Computed values

* Al$_{7}$Au$_{3}$Ce [R$\bar{3}$c]: DFT-r2SCAN average Bader charge of Ce 1.47 e, average Bader charge of Au -3.49 e, average Bader charge of Al 1.28 e
* BiAlCd$_{2}$O$_{6}$ [R3]: SevenNet-l3i5 (machine-learned potential) C44 61.83 GPa, Hill-averaged Poisson ratio 0.301, polycrystalline P-wave velocity 5.391 km/s, transverse acoustic velocity v$_{T}$ in polycrystalline form 2.876 km/s, elastic Debye temperature θ$_{D}$ 414.4 K
* Sn$_{2}$Sb$_{2}$STe$_{4}$ [P$\bar{3}$m1], point defect Ge$_\text{Sb}$, 1 in 8: rVV10 calculated electronic gap between occupied and empty levels 0.000 eV
* SnPt$_{2}$Pd$_{2}$ [C2/m]: DFT-r2SCAN N(E$_{F}$) with SOC 0.56 per eV per atom
* Lu$_{2}$Ba$_{3}$O$_{6}$(103) [I4/mmm], Ba termination above 2 O, from the bulk band edges: DFT-r2SCAN surface electron affinity 0.44 eV
* AlIn$_{4}$P$_{3}$As$_{2}$ [Imm2]: PET-OMAD-S (machine-learned potential) (remark: without LO-TO splitting) highest optical phonon frequency at Γ 401 cm^-1
* BeCd$_{4}$Se$_{5}$ [I$\bar{4}$], at 300 K: r²SCAN+rVV10 cubic anharmonic force as a percentage of the harmonic force at classical thermal displacements 23, four-phonon scattering as a percentage of all scattering of heat-carrying phonons 17, tunnelling contribution as a percentage of thermal conductivity 3
* ZnRuNi$_{6}$ [P4/mmm], point defect H$_\text{i}$: DFT-r2SCAN H binding energy (one added atom) -0.08 eV, relaxation volume of one H interstitial 1.9 Å³, ΔM$_{tot}$ of the cell on adding one H atom -0.34 Bohr magnetons, total moment difference M$_{tot}$(host) − M$_{tot}$(host + one H atom) 0.34 Bohr magnetons
* Mn5SnO12 [C2/m]: r²SCAN+U+rVV10 EFG V$_{zz}$ (Sn) 11.8 ×10²¹ V/m², η of the EFG at Sn 0.00
* I-42d AgInTe2(001) on P-4m2 HgCdTe2(001) [zincblende (100)]: r²SCAN+rVV10 with HSE06 band edges (remark: not checked against measurements) valence band offset E$_{v}$(AgInTe$_{2}$) − E$_{v}$(HgCdTe$_{2}$) 0.13 eV, conduction band offset E$_{c}$(AgInTe$_{2}$) − E$_{c}$(HgCdTe$_{2}$) 0.49 eV
* BiBaSe$_{3}$ [P$\bar{1}$], point defect Br$_\text{Se}$ (5-fold site), 1 in 18: DFT-PBEsol (remark: doubtful) substitution energy -0.42 eV
* Ti$_{2}$Al$_{2}$GeO$_{9}$ [C2/m], neutral point defect Li$_\text{i}$, 56-atom cell: DFT-HSE06 calculated width of the largest electronic gap close to E$_{F}$ 2.582 eV, calculated electronic gap between occupied and empty levels 1.551 eV, M$_{tot}$ per cell 1 Bohr magnetons, highest spin magnetic moment among all atomic sites 0.366 Bohr magnetons